Simulation summary

compound	space group	functional	remark	result
LiGaTe2	I4/mcm	DFT (r2SCAN)	-	cell volume 434.9 Å³; number of formula units Z 4; volume per atom 27.18 Å³
MgZnO2	P4/nmm	DFT (r2SCAN)	-	cell volume 76.21 Å³; number of formula units Z 2; volume per atom 9.526 Å³
TiCo	P4/nmm	r2SCAN+rVV10	-	cell volume (Z = 2) 54.20 Å³; volume per atom 13.55 Å³
CsSbI6	C2/c	r2SCAN+rVV10	-	cell volume (32 atoms) 1365 Å³
orthorhombic ZnGeN2	-	hybrid DFT (HSE06)	-	cell volume 182.1 Å³; number of formula units Z 4
monoclinic GeSiO4	P21	DFT-PBEsol	-	cell volume (12 atoms) 187.6 Å³
cubic YF3	Fm-3m	DFT-PBEsol	-	cell volume 165.9 Å³; number of atoms in the cell 16
Al2GaP2As	P3m1	DFT-PBEsol	-	cell volume (Z = 1) 129.2 Å³; volume per atom 21.53 Å³
Hg4S2SeTe	I-42m	DFT (r2SCAN)	-	cell volume 466.0 Å³; number of formula units Z 2
monoclinic FeSi	P21/c	vdW-DF2	doubtful: the cell may not be fully relaxed	cell volume (8 atoms) 94.38 Å³
monoclinic MnH2Cl6	C2/c	r2SCAN+U+rVV10	-	cell volume 769.0 Å³; number of atoms in the cell 36
Li2SrSiS4	I-42m	HSEsol	-	cell volume 317.8 Å³; number of formula units Z 2